| Formula | Space group | Case | Functional | Remark | Result |
|---|---|---|---|---|---|
| monoclinic P1 Sb1 Sr2 Zn1 | P2$_1$/m | T/K = 300 | r2SCAN+rVV10 | - | lattice thermal conductivity 2.2 W/(m K); isotopically pure lattice thermal conductivity 2.2 W/(m K); lattice thermal conductivity in 100 nm grains 1.6 W/(m K); lattice thermal diffusivity 1.7 mm²/s; isochoric heat capacity 1.33 MJ/(m³ K); heat capacity weighted anharmonic linewidth percent of frequency 1.5 |
| monoclinic Fe3 Mg1 O13 P3 | P2$_1$/m | - | r2SCAN+U | - | effective density of valence states at 300 K 1.3e+20 per cm³; distance to the next valence band of its spin 0.00 eV; distance to the valence top of the other spin 0.05 eV |
| La4PdAl | P21/m | - | r2SCAN meta-GGA | - | absorption of a small sphere in water (400 to 700 nm) 18 μm²/μm³; absorption of a small sphere in water (700 to 1350 nm) 4.2 μm²/μm³ |
| monoclinic Li1 Se4 Tl2 U1 | P2/m | - | r2SCAN+rVV10 | - | distance to the next valence band of its spin 0.33 eV |
| beta-Si$_3$N$_4$ | - | $\mathrm{V_{N}}$-$\mathrm{Mg_{Si}}$ | HSE06 hybrid DFT | - | binding energy (positive if they attract) (Fermi level at the valence band's top) 2.67 eV; binding energy (positive if they attract) (Fermi level at mid-gap) 3.07 eV; binding energy (positive if they attract) (Fermi level at the conduction band's bottom) -1.37 eV; binding energy (positive if they attract) (between neutral defects) 4.97 eV |
| LaAlO glass (atomic ratio La:Al:O = 20:20:60) | - | point defect $\mathrm{V_{O}}$ | HSE06 hybrid DFT | this method failed its lab check; a learned potential made the glass | standard deviation over sites of the transition level above valence band (+2/+1) 0.67 eV; standard deviation over sites of the transition level above valence band (+1/0) 0.73 eV; standard deviation over sites of the transition level above valence band (0/-1) 0.23 eV; standard deviation over sites of the transition level above valence band (-1/-2) 0.33 eV; standard deviation over sites of the transition level above valence band (+2/0) 0.63 eV; standard deviation over sites of the transition level above valence band (0/-2) 0.14 eV |
| monoclinic Hf1 In2 O7 Si1 | Cm | - | r2SCAN meta-GGA | - | bulk modulus 132 GPa |
| trigonal Ge2 La6 Ru1 S14 | P3 | - | HSE06 hybrid DFT | - | electronic permittivity 6.35; refractive index 2.52; birefringence 0.036; reflectance below the gap 0.186; electronic polarisability 82.6 Å³ per formula unit |
| tetragonal Co1 In2 Se4 | I-42m | - | r2SCAN+rVV10 | - | mean Bader charge (Co) 0.79 e; mean Bader charge (In) 1.12 e; mean Bader charge (Se) -0.76 e |
| orthorhombic Al1 Ga1 O4 Zn1 | Imma | - | r2SCAN with HSE06 band edges | - | p type limit above valence band 2.03 eV; n type limit below conduction band 0.21 eV |
| tetragonal Ag1 Ga3 Pt4 Y2 | P-4m2 | - | r2SCAN meta-GGA | - | volume 18.6 Å³/atom |
| rhombohedral Cu21 La1 Pt12 Zn2 | R-3 | - | r2SCAN meta-GGA | - | shear modulus 44 GPa; Young's modulus 122 GPa |